Computed values

When As1 Li1 Rb2 S4 (space group I-42m) is calculated with r2SCAN+rVV10, the net magnetic moment μ is 0.00 μ_B/atom.